Simulation summary

Task: estimate the r2SCAN meta-GGA result for monoclinic Sc<sub>4</sub>Zr<sub>2</sub>Ga<sub>3</sub>N<sub>3</sub> [C2/c].
Answer: bulk resistivity times mean free path along the axis where the product is largest 51.3 ×10⁻¹⁶ Ω m²

Task: estimate the r2SCAN meta-GGA result for NbRuIrPt [Pmmm].
Answer: bulk resistivity times mean free path along the axis where the product is largest 13.6 ×10⁻¹⁶ Ω m²

Q: What does r2SCAN meta-GGA give for hexagonal TmNiAl [P-62m]?
A: The bulk resistivity times mean free path along the axis where the product is largest is 17.1 ×10⁻¹⁶ Ω m².

Q: What does r2SCAN meta-GGA give for orthorhombic BaNiCrS<sub>3</sub> [Cmcm]?
A: The bulk resistivity times mean free path along the axis where the product is largest is 167 ×10⁻¹⁶ Ω m² and the degree of spin polarization of the current is 100 %.

Q: What does r2SCAN meta-GGA give for tetragonal Hf<sub>4</sub>VRu<sub>5</sub> [P4/mmm]?
A: The bulk resistivity times mean free path along the axis where the product is largest is 33.4 ×10⁻¹⁶ Ω m².

Q: What does r2SCAN meta-GGA give for rhombohedral Au<sub>2</sub>ZnSb [R-3m]?
A: The bulk resistivity times mean free path along the axis where the product is largest is 9.81 ×10⁻¹⁶ Ω m².

Q: What does r2SCAN meta-GGA give for Ag6Au5Bi [Cmmm]?
A: The bulk resistivity times mean free path along the axis where the product is largest is 17.8 ×10⁻¹⁶ Ω m².

Task: estimate the r2SCAN meta-GGA result for Ba2Mg4In3Sn [P-4m2].
Answer: bulk resistivity times mean free path along the axis where the product is largest 39.2 ×10⁻¹⁶ Ω m²

Task: estimate the r2SCAN meta-GGA result for hexagonal Y<sub>4</sub>CuC<sub>2</sub>S [P-6m2].
Answer: bulk resistivity times mean free path along the axis where the product is largest 96.3 ×10⁻¹⁶ Ω m²

Q: What does r2SCAN meta-GGA give for Mg2InGa3 [C2/c]?
A: The bulk resistivity times mean free path along the axis where the product is largest is 11.0 ×10⁻¹⁶ Ω m².

Task: estimate the r2SCAN meta-GGA result for tetragonal FeAuAl<sub>2</sub> [P4/mmm].
Answer: bulk resistivity times mean free path along the axis where the product is largest 18.3 ×10⁻¹⁶ Ω m²

Task: estimate the r2SCAN meta-GGA result for BaAgGa [C2/m].
Answer: bulk resistivity times mean free path along the axis where the product is largest 56.1 ×10⁻¹⁶ Ω m²

Q: What does r2SCAN meta-GGA give for Hf2TiIn [I4/mmm]?
A: The bulk resistivity times mean free path along the axis where the product is largest is 53.3 ×10⁻¹⁶ Ω m².

Task: estimate the r²SCAN+rVV10 result for tetragonal In<sub>4</sub>PbBi<sub>3</sub> [I4/mcm].
Answer: bulk resistivity times mean free path along the axis where the product is largest 50.2 ×10⁻¹⁶ Ω m²

Task: estimate the r2SCAN meta-GGA result for tetragonal La<sub>2</sub>Pd<sub>3</sub>AuAl<sub>4</sub> [P-4m2].
Answer: bulk resistivity times mean free path along the axis where the product is largest 26.9 ×10⁻¹⁶ Ω m²

Q: What does r2SCAN meta-GGA give for YRuRhGe2 [I-4m2]?
A: The bulk resistivity times mean free path along the axis where the product is largest is 20.6 ×10⁻¹⁶ Ω m².

Q: What does r2SCAN meta-GGA give for orthorhombic Sc<sub>5</sub>Mg<sub>6</sub>Zr [Cmmm]?
A: The bulk resistivity times mean free path along the axis where the product is largest is 25.0 ×10⁻¹⁶ Ω m².

Task: estimate the r2SCAN meta-GGA result for monoclinic CaZn<sub>2</sub>Ga<sub>4</sub> [C2/m].
Answer: bulk resistivity times mean free path along the axis where the product is largest 40.4 ×10⁻¹⁶ Ω m²

Q: What does r2SCAN meta-GGA give for Sc2MgPd4Al [R-3m]?
A: The bulk resistivity times mean free path along the axis where the product is largest is 9.95 ×10⁻¹⁶ Ω m².

Task: estimate the r2SCAN meta-GGA result for tetragonal Er<sub>2</sub>Pd<sub>2</sub>In [P4/mbm].
Answer: bulk resistivity times mean free path along the axis where the product is largest 23.0 ×10⁻¹⁶ Ω m²

Q: What does r2SCAN meta-GGA give for hexagonal FeNi<sub>4</sub>Rh [P6/mmm]?
A: The bulk resistivity times mean free path along the axis where the product is largest is 11.8 ×10⁻¹⁶ Ω m² and the degree of spin polarization of the current is 21 %.

Q: What does r2SCAN meta-GGA give for orthorhombic VCr<sub>2</sub>Ir<sub>5</sub> [Immm]?
A: The bulk resistivity times mean free path along the axis where the product is largest is 9.93 ×10⁻¹⁶ Ω m² and the degree of spin polarization of the current is -17 %.

Q: What does r2SCAN meta-GGA give for tetragonal LaNiPdSi<sub>2</sub> [I-4m2]?
A: The bulk resistivity times mean free path along the axis where the product is largest is 13.4 ×10⁻¹⁶ Ω m².

Q: What does r2SCAN meta-GGA give for BaSr2Al2Sn2 [Immm]?
A: The bulk resistivity times mean free path along the axis where the product is largest is 346 ×10⁻¹⁶ Ω m².